DFT results

formula	symmetry	method	lowest optical phonon at the zone centre (negative if imaginary) [cm⁻¹]
GaGe2Sb	I-42d	PBEsol	55.23